r²SCAN predicts that RhScSi [Pnma] has a vibrational contribution to the entropy at 50 K of 4.2 J/(mol K), a vibrational contribution to the entropy at 100 K of 20.1 J/(mol K), a vibrational contribution to the entropy at 200 K of 53.7 J/(mol K), a vibrational contribution to the entropy at 298 K of 78.9 J/(mol K), a vibrational contribution to the entropy at 600 K of 128.4 J/(mol K) and a vibrational contribution to the entropy at 1000 K of 165.9 J/(mol K).